DFT results

compound & space group & theory & result \\
\hline
La$_3$Mg$_4$Pd$_4$ & Immm, #71 & DFT-r2SCAN & interband ε2 (0.5 eV) 98; interband ε2 (0.75 eV) 59; interband ε2 (1 eV) 43; interband ε2 (1.25 eV) 29; interband ε2 (1.5 eV) 22; interband ε2 (2 eV) 12 \\
SrAu$_2$In & P6$_3$/mmc, #194 & DFT-r2SCAN & interband ε2 (0.5 eV) 59; interband ε2 (0.75 eV) 38; interband ε2 (1 eV) 21; interband ε2 (1.25 eV) 15; interband ε2 (1.5 eV) 11; interband ε2 (2 eV) 6.3 \\
TlV$_2$O$_6$ & C2/m, #12 & DFT-r2SCAN & interband ε2 (3 eV) 2.4; interband ε2 (5 eV) 4.3 \\
TiRhSn & P6$_3$/mmc, #194 & DFT-r2SCAN & interband ε2 (0.5 eV) 47; interband ε2 (0.75 eV) 27; interband ε2 (1 eV) 36; interband ε2 (1.25 eV) 23; interband ε2 (1.5 eV) 20; interband ε2 (2 eV) 16 \\
LaNi$_2$Al & Pmmn, #59 & DFT-r2SCAN & interband ε2 (3 eV) 12; interband ε2 (5 eV) 6.5 \\
SrIrAs$_2$ & Cmcm, #63 & DFT-r2SCAN & interband ε2 (3 eV) 9.7; interband ε2 (5 eV) 7.2 \\
Sc3Cu2Au & P4/mmm & DFT-r2SCAN & interband ε2 (0.5 eV) 81; interband ε2 (0.75 eV) 33; interband ε2 (1 eV) 14; interband ε2 (1.25 eV) 7.4; interband ε2 (1.5 eV) 7.3; interband ε2 (2 eV) 6.0 \\
Mg$_5$Bi & R32, #155 & DFT-r2SCAN & interband ε2 (3 eV) 6.5; interband ε2 (5 eV) 1.7 \\
Sr$_2$La$_3$Si$_7$ & P-62m, #189 & DFT-r2SCAN & interband ε2 (3 eV) 10; interband ε2 (5 eV) 7.9 \\
La$_2$Ni$_2$Ga & Cmmm, #65 & DFT-r2SCAN & interband ε2 (0.5 eV) 83; interband ε2 (0.75 eV) 41; interband ε2 (1 eV) 42; interband ε2 (1.25 eV) 30; interband ε2 (1.5 eV) 25; interband ε2 (2 eV) 22 \\
SrCa2Pd6PtB2 & R-3m & DFT-r2SCAN & interband ε2 (3 eV) 8.4; interband ε2 (5 eV) 5.6 \\
Nb$_2$CrFe & P4/mmm, #123 & DFT-r2SCAN & interband ε2 (3 eV) 25; interband ε2 (5 eV) 15 \\
BaMg4Ge2 & P42/mnm & DFT-r2SCAN & interband ε2 (3 eV) 15; interband ε2 (5 eV) 5.2 \\
Hf$_2$WAu & P4/mmm, #123 & DFT-r2SCAN & interband ε2 (3 eV) 16; interband ε2 (5 eV) 11 \\
Pd$_2$PtZn & P4/mmm, #123 & DFT-r2SCAN & interband ε2 (0.5 eV) 66; interband ε2 (0.75 eV) 58; interband ε2 (1 eV) 39; interband ε2 (1.25 eV) 25; interband ε2 (1.5 eV) 21; interband ε2 (2 eV) 20 \\
ZrAgZnSn & Pmmm, #47 & DFT-r2SCAN & interband ε2 (3 eV) 14; interband ε2 (5 eV) 10 \\
Ca2IrCu & P4/mmm & DFT-r2SCAN & interband ε2 (0.5 eV) 52; interband ε2 (0.75 eV) 37; interband ε2 (1 eV) 36; interband ε2 (1.25 eV) 39; interband ε2 (1.5 eV) 29; interband ε2 (2 eV) 11 \\
Sc$_5$Sn$_3$S & P6$_3$/mcm, #193 & DFT-r2SCAN & interband ε2 (0.5 eV) 52; interband ε2 (0.75 eV) 31; interband ε2 (1 eV) 25; interband ε2 (1.25 eV) 17; interband ε2 (1.5 eV) 16; interband ε2 (2 eV) 20 \\
ScNiB3 & Cmcm & DFT-r2SCAN & interband ε2 (3 eV) 14; interband ε2 (5 eV) 7.7 \\
Ca$_4$Ga$_2$Ge$_5$ & P2/m, #10 & DFT-r2SCAN & interband ε2 (0.5 eV) 40; interband ε2 (0.75 eV) 24; interband ε2 (1 eV) 17; interband ε2 (1.25 eV) 21; interband ε2 (1.5 eV) 20; interband ε2 (2 eV) 17 \\
Zr$_3$Ru$_4$P$_4$ & Immm, #71 & DFT-r2SCAN & interband ε2 (3 eV) 18; interband ε2 (5 eV) 12 \\
ZrAuIn$_2$ & P4/mmm, #123 & DFT-r2SCAN & interband ε2 (3 eV) 17; interband ε2 (5 eV) 11 \\
VCoCuAl & F-43m, #216 & DFT-r2SCAN & interband ε2 (3 eV) 21; interband ε2 (5 eV) 7.4 \\
LaPt$_2$Ga & Pnma, #62 & DFT-r2SCAN & interband ε2 (0.5 eV) 56; interband ε2 (0.75 eV) 43; interband ε2 (1 eV) 31; interband ε2 (1.25 eV) 22; interband ε2 (1.5 eV) 25; interband ε2 (2 eV) 22 \\